- GaNiPt₆ (P4/mmm): SevenNet-0 (machine-learned potential) volume of the unit cell 119.6 Å³, number of formula units Z 1
- Cs3H2F (Immm): PBEsol volume of the conventional unit cell 345.9 Å³, number of formula units Z 2
- Bi₂S₃Sb₂SeTe₂ (Pm): PBE+D3(BJ) volume of the conventional unit cell 276.6 Å³, number of atoms in the cell 10, volume per atom 27.66 Å³
- AuSbTi₆ (Pm-3): r2SCAN cell volume V (Z = 1) 135.9 Å³
- Cu₃LaPtY₃ (Pmm2): vdW-DF2 cell volume (Z = 1) 191.5 Å³
- Br₆LiPuRb₂ (P2₁/c): r2SCAN+rVV10 volume of the conventional unit cell 653.2 Å³, number of atoms in the cell 20
- Cd3Hg2S4Te (R3m): Stillinger-Weber (force field) unit cell volume (hexagonal axes) 793.0 Å³, number of atoms in the cell 30
- aluminium oxide (Al₂O₃) (R-3): PBEsol volume of the conventional unit cell (hexagonal axes, Z = 6) 270.0 Å³
- LiSbSe₂ (Cm): PBE cell volume V 195.4 Å³, number of atoms in the cell 8
- NbO₄V (Cmmm): MACE-MPA-0 (machine-learned potential) cell volume V 139.7 Å³, number of formula units Z 2
- half-Heusler PtSnTh: PBEsol volume of the conventional unit cell 305.8 Å³, number of formula units Z 4, volume per atom 25.48 Å³
- C14H10N4Se4 (P-1): rVV10 unit cell volume 362.6 Å³, number of formula units Z 1
- CaInAlS4 (Cmcm): r2SCAN unit cell volume (Z = 4) 677.0 Å³
- CaPtAsN (P4/nmm): r2SCAN cell volume V 135.8 Å³, number of atoms in the cell 8, volume per atom 16.97 Å³
- CNTi₃V (Amm2): MACE-MPA-0 (machine-learned potential) volume of the conventional unit cell (12 atoms) 146.3 Å³
- Al₃As₇B₂Ga₂ (R3m): r2SCAN+D3(BJ) unit-cell volume (hexagonal axes) 840.5 Å³, number of formula units Z 3